Calculated properties

crystal & symmetry & method & birefringence δ & optical refractive index & experimental value \\
\hline
ZrNI & Ama2, orthorhombic & r2SCAN, of the electrons alone, at long wavelengths & 0.528 & 2.363 & - \\
AlCsP$_{2}$O$_{7}$ & P2$_{1}$/c, monoclinic & r2SCAN, of the electrons alone, at long wavelengths & 0.021 & 1.618 & - \\
natroaphthitalite (KNa$_{3}$S$_{2}$O$_{8}$) & - & r2SCAN, of the electrons alone, at long wavelengths & 0.003 & 1.507 & - \\
PbIBr & Pnma, orthorhombic & r2SCAN, of the electrons alone & 0.206 & 2.539 & - \\
AgTl$_{3}$Te$_{2}$ & P2$_{1}$/c, monoclinic & r2SCAN, of the electrons alone, at long wavelengths & 0.145 & 3.963 & - \\
CdBiSe$_{2}$Cl & C2/m, monoclinic & r2SCAN, of the electrons alone, at long wavelengths & 0.672 & 2.902 & - \\
Cu4TiS4 & I-42m & r2SCAN, of the electrons alone, at long wavelengths & 0.011 & 3.045 & - \\
Pb3(CN2)S2 & Cmc21 & r2SCAN, of the electrons alone, at long wavelengths & 0.355 & 2.910 & - \\
AuNaSe & Cmme, orthorhombic & r2SCAN, of the electrons alone, at long wavelengths & 0.729 & 2.312 & - \\
HfS2 & I41/amd & r2SCAN, of the electrons alone, at long wavelengths & 0.191 & 2.919 & HfS2 (P-3m1): refractive index 2.49 \\
KI$_{2}$O$_{5}$F & Pc, monoclinic & r2SCAN, of the electrons alone, at long wavelengths & 0.170 & 1.797 & - \\
MgYLiAs$_{2}$ & P3m1, trigonal & HSE06, of the electrons alone, at long wavelengths & 0.079 & 3.050 & - \\